Calculated properties

- TiFe [No. 221]: PBE unit-cell volume (Z = 1) 25.78 Å³, volume per atom 12.89 Å³
- β-BiF3: PET-OMAD-S (machine-learned potential) unit-cell volume (Z = 4) 213.0 Å³